First-principles data

With r2SCAN with HSE06 band edges, we obtain for a fluorine atom occupying a selenium lattice site in ordered ZnTe₀.₂Se₀.₈ in I4̄m2 (4f (0, 0.5, 0.05), growth limit minimizing the defect's ΔH_f) a formation energy with the Fermi level at midgap of 1.20 eV.
Calculations on a nickel atom occupying a copper lattice site in argyrodite Cu₈SiSe₆ in Pmn2₁ (4b position, fractional coordinates 0.19, 0.0, 0.21, optimal growth conditions for forming the defect) with r2SCAN with HSE06 band edges (remark: further charges may be stable; By its imaginary polar vibration the perfect crystal would distort at 0 K, and these numbers are for the undistorted form) yield a formation energy with the Fermi level at midgap of 0.62 eV.
Calculations on Tm on Ta's site in Ta9VO25 in I-4 (site 8g at 0.12 0.68 1.0, in the growth that favours it most) with r2SCAN with HSE06 band edges yield a formation energy with the Fermi level at midgap of 2.31 eV.
With r2SCAN+rVV10 with HSE06 band edges, we obtain for a gallium atom occupying a tin lattice site in berndtite (SnS₂) in P3̄m1 (in the growth regime where the defect forms most readily) a formation energy with the Fermi level at midgap of 1.05 eV.